Computed values

Task: estimate the r²SCAN+rVV10 shifted to the HSE06 gap result for C11H12N4O7S (P1, No. 1).
Answer: calculated energy difference ΔE (absorption onset minus band gap) 0.08 eV, absorption threshold for vertical transitions at α = 10 μm⁻¹ 2.84 eV, direct-transition absorption coefficient α(589 nm) 0.00 per μm and ideal solar cell efficiency for a 0.5 μm thick absorber with direct absorption only 9.1 %

Task: estimate the r²SCAN+rVV10 shifted to the HSE06 gap result for BaDy2S4 (Pnma) (remark: 4f levels left out).
Answer: calculated energy difference ΔE (absorption onset minus band gap) 0.80 eV, absorption threshold for vertical transitions at α = 10 μm⁻¹ 4.00 eV, direct-transition absorption coefficient α(589 nm) 0.00 per μm and ideal solar cell efficiency for a 0.5 μm thick absorber with direct absorption only 2.4 %